First-principles data

formula & space group & method & mean distance from the Se site to its first shell of neighbours [Å] \\
\hline
Tl2SnPbSe3 & Cm & r2SCAN & 3.034 \\